1. AgF6GaMg (P-31c, #163): r2SCAN rms displacement along one axis at 0 K (Ag) 0.047 Å, rms displacement along one axis at 0 K (Mg) 0.055 Å, rms displacement along one axis at 0 K (Ga) 0.042 Å, rms displacement along one axis at 0 K (F) 0.065 Å
2. Cl4Cs2I2Pd (I4/mmm, #139): r²SCAN+rVV10 rms displacement along one axis at 0 K (Cs) 0.052 Å, rms displacement along one axis at 0 K (Pd) 0.042 Å, rms displacement along one axis at 0 K (I) 0.048 Å, rms displacement along one axis at 0 K (Cl) 0.064 Å
3. Ba2S2Se2Si (P2_1/m, #11): r²SCAN+rVV10 rms displacement along one axis at 0 K (Ba) 0.044 Å, rms displacement along one axis at 0 K (Si) 0.049 Å, rms displacement along one axis at 0 K (Se) 0.047 Å, rms displacement along one axis at 0 K (S) 0.062 Å
4. B2S2Se (I4_1md, #109): r2SCAN rms displacement along one axis at 0 K (B) 0.056 Å, rms displacement along one axis at 0 K (Se) 0.042 Å, rms displacement along one axis at 0 K (S) 0.044 Å
5. N3WY (Ama2, #40): r2SCAN rms displacement along one axis at 0 K (Y) 0.039 Å, rms displacement along one axis at 0 K (W) 0.026 Å, rms displacement along one axis at 0 K (N) 0.056 Å
6. AgInCr4S8 (F-43m): r2SCAN rms displacement along one axis at 0 K (Ag) 0.044 Å, rms displacement along one axis at 0 K (In) 0.038 Å, rms displacement along one axis at 0 K (Cr) 0.042 Å, rms displacement along one axis at 0 K (S) 0.048 Å
7. Ba3SbBO3 (P63/mmc): r²SCAN+rVV10 rms displacement along one axis at 0 K (Ba) 0.039 Å, rms displacement along one axis at 0 K (Sb) 0.041 Å, rms displacement along one axis at 0 K (B) 0.055 Å, rms displacement along one axis at 0 K (O) 0.063 Å
8. Al4O7Sn (Pmn2_1, #31): r2SCAN rms displacement along one axis at 0 K (Al) 0.045 Å, rms displacement along one axis at 0 K (Sn) 0.038 Å, rms displacement along one axis at 0 K (O) 0.058 Å